Calculated properties

Within DFT (r2SCAN), a (1 1 $\bar{1}$)-oriented surface of KGdW$_{2}$O$_{8}$ (potassium gadolinium tungstate) (space group #15) (top layer O, then K) is found to have an occupied surface-state level above the bulk VBM of 0.16 eV and a tensile surface stress τ averaged over in-plane directions of 0.9 N/m. Within DFT (r2SCAN), the Zn$_2$CsHP$_2$O$_8$ (110) surface (space group Cmce) (terminated by O (out of PO), with O, P (out of PO) and O beneath) is found to have an occupied surface-state level above the bulk VBM of 0.42 eV and a tensile surface stress τ averaged over in-plane directions of 0.3 N/m. Within DFT (r2SCAN), a (1 0 0)-oriented surface of CaTiF$_{6}$ (calcium hexafluorotitanate) (space group #225) (top layer F, then CaTiF$_{4}$) is found to have an occupied surface-state level above the bulk VBM of 0.17 eV and a tensile surface stress τ averaged over in-plane directions of 0.5 N/m. A (0 1 $\bar{1}$)-oriented surface of steedeite (NaMn$_{2}$H$_{2}$Si$_{3}$BO$_{11}$) (top layer O, then H (out of HO), O, H, O (out of HO) and SiO) was studied in r2SCAN+U, where its occupied surface-state level above the bulk VBM equals 0.17 eV, its depth of empty surface states below the conduction band minimum equals 0.56 eV and its tensile surface stress τ averaged over in-plane directions equals 0.5 N/m. A (1 0 0)-oriented surface of zircon-type scandium vanadate (top layer O, then ScVO$_{2}$) was studied in DFT (r2SCAN), where its occupied surface-state level above the bulk VBM equals 0.35 eV and its tensile surface stress τ averaged over in-plane directions equals -0.5 N/m. Within DFT (r2SCAN), a (1 1 0)-oriented surface of CaMg$_{3}$SiN$_{4}$ (space group #88) (top layer Ca, then Ca and N) is found to have an occupied surface-state level above the bulk VBM of 0.63 eV, a depth of empty surface states below the conduction band minimum of 1.50 eV and a tensile surface stress τ averaged over in-plane directions of -0.6 N/m. Within r2SCAN+U, a (0 1 1)-oriented surface of NaFeF$_{3}$ (sodium iron trifluoride) (space group #63) (top layer F, then F and F) is found to have an occupied surface-state level above the bulk VBM of 1.18 eV, a depth of empty surface states below the conduction band minimum of 0.90 eV and a tensile surface stress τ averaged over in-plane directions of 0.3 N/m. A (0 1 1)-oriented surface of CaBiVO$_{5}$ (calcium bismuth vanadium oxide) (space group #61) (top layer O, then O, CaV, O, O and BiO$_{2}$) was studied in DFT (r2SCAN), where its occupied surface-state level above the bulk VBM equals 0.75 eV, its depth of empty surface states below the conduction band minimum equals 0.28 eV and its tensile surface stress τ averaged over in-plane directions equals -0.1 N/m. Within DFT (r2SCAN), a (1 0 1)-oriented surface of Zn$_{2}$MoO$_{4}$(TeO$_{3}$) (space group #4) (top layer Zn, then O) is found to have an occupied surface-state level above the bulk VBM of 0.16 eV and a tensile surface stress τ averaged over in-plane directions of -0.3 N/m. Within DFT (r2SCAN), a (1 1 2)-oriented surface of CuCdF$_{4}$ (copper cadmium fluoride) (space group #140) (top layer F, then 2 F) is found to have an occupied surface-state level above the bulk VBM of 0.13 eV, a depth of empty surface states below the conduction band minimum of 1.03 eV and a tensile surface stress τ averaged over in-plane directions of 2.0 N/m. Within DFT (r2SCAN), a (0 1 0)-oriented surface of NaBeB$_{3}$O$_{6}$ (space group #33) (top layer O, then Be) is found to have an occupied surface-state level above the bulk VBM of 0.91 eV and a tensile surface stress τ averaged over in-plane directions of -1.2 N/m. A (1 1 0)-oriented surface of titanite (calcium titanium silicate) (space group #15) (top layer O, then CaSiO) was studied in DFT (r2SCAN), where its occupied surface-state level above the bulk VBM equals 0.84 eV and its tensile surface stress τ averaged over in-plane directions equals 2.0 N/m. A (1 1 0)-oriented surface of SrAlO(BO$_{3}$) (space group #56) (top layer O, then O and Al) was studied in DFT (r2SCAN), where its occupied surface-state level above the bulk VBM equals 0.50 eV and its tensile surface stress τ averaged over in-plane directions equals 0.3 N/m. Within DFT (r2SCAN), a (1 0 1)-oriented surface of BaCu$_{2}$O$_{2}$ (barium copper oxide) (space group #141) (top layer half a layer of Cu, then BaO) is found to have an occupied surface-state level above the bulk VBM of 0.12 eV and a tensile surface stress τ averaged over in-plane directions of 0.9 N/m. Within DFT (r2SCAN), the (22-1) surface of β-RuP4 (space group P-1) (ending in 2 P over Ru3P8) is found to have an occupied surface-state level above the bulk VBM of 0.21 eV, a depth of empty surface states below the conduction band minimum of 0.70 eV and a tensile surface stress τ averaged over in-plane directions of 0.7 N/m. Within r2SCAN+rVV10, a (1 0 $\bar{1}$)-oriented surface of KGdGeS$_{4}$ (space group #4) (top layer Gd, then S) is found to have an occupied surface-state level above the bulk VBM of 0.36 eV and a tensile surface stress τ averaged over in-plane directions of -0.3 N/m. A (1 2 $\bar{1}$)-oriented surface of LiYSiO$_{4}$ (space group #14) (top layer Li, then O, O, 2 O, 2 O, O, O and LiY$_{2}$Si$_{2}$) was studied in DFT (r2SCAN), where its occupied surface-state level above the bulk VBM equals 0.49 eV, its depth of empty surface states below the conduction band minimum equals 0.40 eV and its tensile surface stress τ averaged over in-plane directions equals 0.9 N/m. A (1 3 0)-oriented surface of Mg$_{3}$V$_{2}$O$_{8}$ (magnesium orthovanadate) (space group #64) (top layer O (out of MgO$_{2}$), then MgO (out of MgVO), half a layer of O, V (out of MgVO), O, MgO (out of MgO$_{2}$) and O) was studied in DFT (r2SCAN), where its occupied surface-state level above the bulk VBM equals 1.00 eV and its tensile surface stress τ averaged over in-plane directions equals 0.2 N/m. Within r2SCAN+U, a (10$\bar{1}$1)-oriented surface of Fe$_{2}$(SeO$_{3}$)$_{3}$ (ferric selenite) (space group #176) (top layer O, then Se) is found to have an occupied surface-state level above the bulk VBM of 0.10 eV and a tensile surface stress τ averaged over in-plane directions of 0.5 N/m. Within r2SCAN+U+rVV10, a (1 0 0)-oriented surface of Bi$_{2}$CoO$_{3}$(SO$_{4}$) (space group #57) (top layer half a layer of O, then S, half a layer of O and 2 O) is found to have an occupied surface-state level above the bulk VBM of 0.20 eV and a tensile surface stress τ averaged over in-plane directions of 0.0 N/m. A (10$\bar{1}$1)-oriented surface of apatite-type Ba$_{2}$La$_{3}$Si$_{3}$O$_{12}$F (top layer half a layer of O, then half a layer of La, O, half a layer of O and Si) was studied in DFT (r2SCAN), where its occupied surface-state level above the bulk VBM equals 0.47 eV, its depth of empty surface states below the conduction band minimum equals 1.16 eV and its tensile surface stress τ averaged over in-plane directions equals 0.0 N/m. Within r2SCAN+rVV10, a (1 1 0)-oriented surface of In$_{2}$Se$_{5}$ (indium selenide) (space group #87) (top layer half a layer of Se, then Se and In$_{2}$Se$_{2}$) is found to have an occupied surface-state level above the bulk VBM of 0.24 eV and a tensile surface stress τ averaged over in-plane directions of 0.0 N/m. Within r2SCAN+rVV10, the (010) surface of Rb2PdSe2 (space group Immm) (ending in Se over Rb2Pd) is found to have an occupied surface-state level above the bulk VBM of 0.74 eV and a tensile surface stress τ averaged over in-plane directions of -0.2 N/m. Within DFT (r2SCAN), a (1 0 0)-oriented surface of orthorhombic perovskite yttrium indium oxide (top layer 2 O, then YO) is found to have an occupied surface-state level above the bulk VBM of 0.17 eV, a depth of empty surface states below the conduction band minimum of 0.75 eV and a tensile surface stress τ averaged over in-plane directions of 1.0 N/m.